Computed values

1. TlTaOCl4 [C2]: r2SCAN+rVV10 magnetic moment per formula unit 0.00 μB